Simulation summary

L21 Au2InLu | TM | calculated energy gap: 0.00 eV
CdSTe5Zn5 (Cm) | HSE06 hybrid DFT | V/N: 28.3 A^3/atom
Cl5CsLiU (C2/c) | r2SCAN+U | size of the spin moment per uranium atom with spin-orbit interaction included: 2.61 Bohr magnetons | net spin moment μS from a spin-orbit calculation: 2.90 μB per formula unit
Se4TeTi (Imma) | r2SCAN + SOC (remark: The undoped crystal's own electrons and holes change the coefficient by 10 μV/K or more up to 10¹⁸ per cm³ at 300 K, up to 10¹⁹ at 600 K and up to 10²⁰ at 900 K, and the second set's often at heavier doping and lower temperature too. Those values hang on the gap, and on giving electrons and holes the same relaxation time. r2SCAN usually makes a gap too narrow. HSE06 gives these bands a gap of 0.45 eV) | ni at 300 K: 2.5e+17 per cm³ | ni at 600 K: 5.1e+18 per cm³ | ni at 900 K: 2.6e+19 per cm³